DFT results

At the HSE06+D3 level, UO2(SeO3) in P21/m, monoclinic shows a unit cell volume of 207.2 Å³ and a number of atoms in the cell of 14.